{"compound": "K2Ga3Te4 (potassium gallium telluride)", "space_group": "C2/m, #12", "method": "r2SCAN meta-GGA", "magnetic moment [μB/formula unit]": 0.00}
{"compound": "Li3Ag4Cd6In7S20", "space_group": "I-4, #82", "method": "r2SCAN meta-GGA", "net magnetic moment [μB/formula unit]": 0.00}
{"compound": "Tl3TaO4 (thallium tantalum oxide)", "space_group": "P63/m, #176", "method": "r2SCAN+rVV10", "total spin moment [μB per formula unit]": 0.00}
{"compound": "FeNiSbI", "space_group": "P3m1", "method": "r2SCAN meta-GGA", "remark": "another spin order may be lower", "total spin moment [μB per formula unit]": 2.06}
{"compound": "grattarolaite (Fe3PO7)", "method": "DFT (PBEsol)", "remark": "not the ground state", "magnetic moment per formula unit [μB]": 14.96}
{"compound": "SnNbS2 (tin niobium sulfide)", "space_group": "P63/mmc, #194", "method": "r2SCAN meta-GGA", "magnetic moment [μB/formula unit]": 0.00}
{"compound": "TaWSi3P", "space_group": "Amm2, #38", "method": "r2SCAN meta-GGA", "total magnetic moment [μB/formula unit]": 0.00}
{"compound": "intermetallic SrLa2", "space_group": "P-3m1, #164", "method": "r2SCAN meta-GGA", "total spin moment per formula unit [μB]": 0.00}
{"compound": "FeNiBr4", "space_group": "C2/m", "method": "rev-vdW-DF2", "remark": "another spin order may be lower", "magnetic moment [μB per formula unit]": 6.0}
{"compound": "InReS3 (indium rhenium sulfide)", "space_group": "P-1, #2", "method": "r2SCAN+rVV10", "net magnetic moment [μB/formula unit]": 0.00}
{"compound": "LiLa4NiO8 (lithium lanthanum nickel oxide)", "space_group": "Cmmm, #65", "method": "r2SCAN+U", "total spin moment [μB per formula unit]": 0.00}
{"compound": "3R-WSe2", "space_group": "R3m", "method": "optB86b-vdW", "net moment m per formula unit [Bohr magnetons]": 0.00}
{"compound": "Ca3Fe2O5Cl2", "space_group": "I4/mmm, #139", "method": "mBEEF", "remark": "other calculations of this phase find no net moment", "total spin moment per formula unit [μB]": 9.43}
{"compound": "Zn3Al2S6 (zinc aluminum sulfide)", "space_group": "C2, #5", "method": "r2SCAN meta-GGA", "net magnetic moment [μB per formula unit]": 0.00}
{"compound": "intermetallic Ca2Pd3", "space_group": "Immm, #71", "method": "r2SCAN+rVV10", "magnetic moment [μB/formula unit]": 0.00}
{"compound": "Fe5Co4Pt", "space_group": "P4/mmm", "method": "r2SCAN meta-GGA", "remark": "another spin order may be lower", "magnetic moment per formula unit [μB]": 22.97}
{"compound": "RbKBiAs (rubidium potassium bismuth arsenide)", "space_group": "P212121, #19", "method": "r2SCAN+rVV10", "net magnetic moment [μB/formula unit]": 0.00}
{"compound": "CsAgRuCl6 (cesium silver ruthenium chloride)", "space_group": "P312, #149", "method": "r2SCAN+rVV10", "remark": "another spin order may be lower", "magnetic moment [μB per formula unit]": 2.00}
{"compound": "MgMn5Te6 (magnesium manganese telluride)", "space_group": "P3m1, #156", "method": "LDA+U", "remark": "another spin order may be lower", "total magnetic moment [μB/formula unit]": 25.00}
{"compound": "BaFePtP2 (barium iron platinum phosphide)", "space_group": "F222, #22", "method": "optB88-vdW", "total spin moment [μB/formula unit]": 0.00}
{"compound": "Zn2Au2O3 (zinc gold oxide)", "space_group": "R-3m, #166", "method": "r2SCAN meta-GGA", "net magnetic moment [μB per formula unit]": 0.00}
{"compound": "CsAg2InSb2 (cesium silver indium antimonide)", "space_group": "P-3m1, #164", "method": "r2SCAN+rVV10", "total moment μ_tot [μB per formula unit]": 0.00}
{"compound": "Mn2PdPtTe8", "space_group": "C2/m", "method": "r2SCAN meta-GGA", "remark": "another spin order may be lower", "magnetic moment [μB/formula unit]": 6.14}
{"compound": "Sr3YTiO6 (strontium yttrium titanium oxide)", "space_group": "R-3c, #167", "method": "r2SCANh", "net magnetic moment [μB/formula unit]": 0.00}
{"compound": "PrScPt", "space_group": "I4/mmm", "method": "r2SCAN meta-GGA", "remark": "4f moments left out", "net magnetic moment [μB per formula unit]": 0.00}
{"compound": "Cs2InCrCl6", "space_group": "Fm-3m", "method": "TPSS", "remark": "not the ground state", "magnetic moment per formula unit [μB]": 3.0}
{"compound": "potassium tetrachloridoferrate(III)", "space_group": "F-43m, #216", "method": "r2SCAN+rVV10", "magnetic moment [μB per formula unit]": 5.00}
{"compound": "HgZnS2", "space_group": "P3m1", "method": "HSE06 hybrid DFT", "magnetic moment [μB/formula unit]": 0.00}
{"compound": "BiMn2InO6 (bismuth manganese indium oxide)", "space_group": "R3, #146", "method": "r2SCAN+U", "magnetic moment per formula unit [μB]": 8.0}
{"compound": "ScTiNb2C3N", "space_group": "P4/nmm", "method": "r2SCAN meta-GGA", "net magnetic moment [μB per formula unit]": 0.00}
{"compound": "chromium monosulfide", "space_group": "P63/mmc, #194", "method": "WC", "net moment per formula unit [μB]": 0.00}
{"compound": "MgSc2O4 (magnesium scandium oxide)", "space_group": "Fd-3m, #227", "method": "HSE06 hybrid DFT", "net magnetic moment [μB per formula unit]": 0.00}